{"compound": "delta2-molybdenum mononitride", "method": "PBE", "volume of the conventional unit cell [Å³]": 40.09, "number of atoms in the cell": 4}
{"compound": "Ru2Co2Al7", "space_group": "C2/m", "method": "r2SCAN", "cell volume V (Z = 2) [Å³]": 303.7}
{"compound": "TmMn6Ge6", "space_group": "P6/mmm", "method": "r2SCAN", "cell volume [Å³]": 187.3, "number of atoms in the cell": 13}
{"compound": "HgCd3Se4", "space_group": "P-43m", "method": "r2SCAN+rVV10", "cell volume V [Å³]": 228.5, "number of formula units Z": 1, "volume per atom [Å³]": 28.56}
{"compound": "ZrWGe4", "space_group": "P6422", "method": "r2SCAN", "conventional cell volume [Å³]": 295.4, "number of formula units Z": 3}
{"compound": "CsCu2Cl3", "space_group": "Cmcm", "method": "r2SCAN+rVV10", "unit cell volume [Å³]": 590.4, "number of formula units Z": 4, "volume per atom [Å³]": 24.60}
{"compound": "CsGeS3", "space_group": "P-1", "method": "PET-OMat-S (machine-learned potential)", "cell volume [Å³]": 310.5, "number of formula units Z": 2}
{"compound": "FeRhCoSi", "space_group": "F-43m", "method": "OFR2", "volume of the unit cell [Å³]": 190.5, "number of atoms in the cell": 16}
{"compound": "Ba3ZnP3", "space_group": "Cmce", "method": "r2SCAN+rVV10", "unit cell volume (56 atoms) [Å³]": 1686}
{"compound": "aluminium sulfide", "space_group": "R-3c", "method": "PET-OMAD-S (machine-learned potential)", "conventional cell volume (hexagonal axes) [Å³]": 512.6, "number of formula units Z": 6}
{"compound": "In2GaAlSb4", "space_group": "Fmm2", "method": "PBE", "volume of the unit cell [Å³]": 2125, "number of atoms in the cell": 64}
{"compound": "Sc2CuAgSn2S6", "space_group": "Cm", "method": "PBEsol", "conventional cell volume (Z = 2) [Å³]": 489.8}
{"compound": "Cd4HgS2Se3", "space_group": "Cm", "method": "r2SCAN", "volume of the unit cell [Å³]": 552.3, "number of formula units Z": 2}
{"compound": "KNaMg2As2", "space_group": "P4mm", "method": "LDA", "conventional cell volume [Å³]": 142.2, "number of atoms in the cell": 6}
{"compound": "Sr3Ir8PbGe6Si2", "space_group": "P4mm", "method": "r2SCAN", "cell volume V [Å³]": 372.8, "number of atoms in the cell": 20}
{"compound": "HfTaAl2", "space_group": "P4/mmm", "method": "r2SCAN", "conventional cell volume (Z = 1) [Å³]": 70.01}
{"compound": "SrEr2NiO5", "space_group": "P4/mbm", "method": "PBE+U", "volume of the unit cell [Å³]": 233.6, "number of atoms in the cell": 18}
{"compound": "C12H10Cl2HgN2O4", "space_group": "P-1", "method": "rVV10", "volume of the unit cell (31 atoms) [Å³]": 344.1, "volume per atom [Å³]": 11.10}
{"compound": "Pt2B", "space_group": "P63/mmc", "method": "HSE06", "unit cell volume [Å³]": 75.91, "number of atoms in the cell": 6, "volume per atom [Å³]": 12.65}
{"compound": "molybdenum monoarsenide", "space_group": "Cmcm", "method": "r2SCAN", "unit-cell volume (Z = 12) [Å³]": 380.1, "volume per atom [Å³]": 15.84}
{"compound": "Be3PbS2Se2", "space_group": "R3m", "method": "PBEsol", "unit cell volume (hexagonal axes) [Å³]": 454.7, "number of atoms in the cell": 24}
{"compound": "CuGa3P2Se2", "space_group": "P-4m2", "method": "PBEsol", "conventional cell volume [Å³]": 166.3, "number of atoms in the cell": 8}
{"compound": "zirconium dioxide", "space_group": "P42/nmc", "method": "SevenNet-l3i5 (machine-learned potential)", "conventional cell volume (6 atoms) [Å³]": 70.47, "volume per atom [Å³]": 11.74}
{"compound": "akimotoite (MgSiO3)", "space_group": "R-3", "method": "r2SCAN", "volume of the unit cell (hexagonal axes, Z = 6) [Å³]": 262.8}
{"compound": "HoIr", "space_group": "Pm-3m", "method": "r2SCAN", "unit cell volume (Z = 1) [Å³]": 38.84}
{"compound": "titania", "space_group": "Fd-3m", "method": "PBEsol", "volume of the unit cell [Å³]": 580.9, "number of atoms in the cell": 24, "volume per atom [Å³]": 24.20}
{"compound": "RbNaBr2", "space_group": "R-3m", "method": "r2SCAN+rVV10", "cell volume V (hexagonal axes) [Å³]": 387.4, "number of formula units Z": 3, "volume per atom [Å³]": 32.28}
{"compound": "WTeSe", "space_group": "P63mc", "method": "optB86b-vdW", "unit cell volume [Å³]": 137.2, "number of atoms in the cell": 6}
{"compound": "sodium niobium oxide", "space_group": "R-3c", "method": "PBE", "cell volume (hexagonal axes, 30 atoms) [Å³]": 365.1, "volume per atom [Å³]": 12.17}
{"compound": "AlGeTe3", "space_group": "P-31m", "method": "r2SCAN", "unit cell volume (10 atoms) [Å³]": 313.6, "volume per atom [Å³]": 31.36}
{"compound": "Bi2Sb2Se3Te3", "space_group": "Cm", "method": "PET-MAD-S 1.6 (machine-learned potential)", "volume of the conventional unit cell [Å³]": 638.4, "number of formula units Z": 2}
{"compound": "CsYSnCl6", "space_group": "P312", "method": "r2SCAN", "unit-cell volume (Z = 1) [Å³]": 341.3}